First-principles data

Q: What does r2SCAN+rVV10 give for MgZnPo2 (I-42d)?
A: The mean Bader charge (Mg) is 1.56 e, the mean Bader charge (Zn) is 0.50 e and the mean Bader charge (Po) is -1.03 e.

Q: What does r2SCAN+rVV10 give for rhombohedral Ca2Cu2Ge2La (R-3m, no. 166)?
A: The states at the Fermi level is 0.61 per eV per atom.

Task: estimate the r2SCAN meta-GGA result for orthorhombic ordered Sr2Al0.5Ga1.5O5 (Fmm2, no. 42).
Answer: lowest optical phonon at the zone centre (negative if imaginary) 25.82 cm⁻¹, mean electronic relative permittivity 3.595 and long-wavelength refractive index (mean over directions) 1.896

Task: estimate the r2SCAN+U result for Na2CuNiF6 (P21/c).
Answer: energy above hull 7 meV/atom and density 4.10 g/cm³

Q: What does HSE06 hybrid DFT give for Cu6ScO8I (Fm-3m)?
A: The calculated band gap is 0.00 eV.

Q: What does r2SCAN meta-GGA give for scheelite-type F4SrZn?
A: The mean phonon frequency (Sr) is 150 cm-1, the mean phonon frequency (Zn) is 184 cm-1 and the mean phonon frequency (F) is 265 cm-1.

Task: estimate the r2SCAN meta-GGA result for orthorhombic AlBa4O8Sb (Cmmm, no. 65).
Answer: hydrostatic bulk modulus 104 GPa

Q: What does SOGGA give for trigonal ordered Cd0.2Zn0.8Te (P3m1, no. 156)?
A: The calculated band gap is 0.94 eV.

Q: What does a dielectric-dependent hybrid+SOC give for PbGe0.5Hf0.5O3/BiScO3, coherently strained to (001)-oriented NdScO3 (remark: this method failed a lab check: barrier for electrons)?
A: The electron barrier from the first layer into the second is 0.249 eV.

Task: estimate the r2SCAN with HSE06 band edges result for a substitutional Al impurity at the Zr site in rhombohedral CaO6Y2Zr (R3, no. 146) (remark: further charges may be stable).
Answer: unpaired electrons (charge 0) 1 and unpaired electrons (charge -1) 0.00

Q: What does DFT (PBEsol) give for Al6N5P (P31m) (+2.4% biaxial strain in the (0001) plane)?
A: The lowest optical phonon at the zone centre (negative if imaginary) is 200.0 cm⁻¹, the mean lattice thermal conductivity at 300 K is 49.30 W/(m K), the lattice thermal conductivity across the c axis at 300 K is 45.60 W/(m K), the lattice thermal conductivity along the c axis at 300 K is 56.69 W/(m K) and the mean lattice thermal conductivity at 300 K with a single isotope of each element is 49.31 W/(m K).

Task: estimate the r2SCAN+SOC result for holes in cubic cadmium peroxide (Pa-3, no. 205).
Answer: Seebeck coefficient at 600 K (doping 1e+18 per cm³) 734 μV/K, Seebeck coefficient at 600 K (doping 1e+19 per cm³) 536 μV/K, Seebeck coefficient at 600 K (doping 1e+20 per cm³) 341 μV/K and Seebeck coefficient at 600 K (doping 1e+21 per cm³) 172 μV/K

Task: estimate the r2SCAN+rVV10 result for rhombohedral In22O32SnZn (R3m, no. 160).
Answer: ratio of the second-greatest to the greatest of the three principal plasma energies 0.89, share of sunlight that a flat surface absorbs 74 %, transmittance of daylight through a film 200 nm thick 9 %, plasmonic quality −ε1/ε2 at 555 nm 0.00, reflectance at 555 nm 7 % and contrast of the reflectance between polarisations at 555 nm 0 points

Q: What does HSE06 hybrid DFT give for rhombohedral B12ClFr3H12 (R-3m, no. 166)?
A: The calculated band gap is 6.01 eV.

Task: estimate the DD-RSH-CAM with spin-orbit coupling result for orthorhombic AlIn2N3 (Cmc21, no. 36).
Answer: calculated excess of the least direct gap over the band gap by DD-RSH-CAM 0.00 eV

Q: What does r2SCAN with HSE06 band edges give for a substitutional Ge impurity at the As site in cubic trisodium trithioarsenite (P213, no. 198)?
A: The unpaired electrons (charge +1) is 0.00, the unpaired electrons (charge 0) is 1 and the unpaired electrons (charge -1) is 0.00.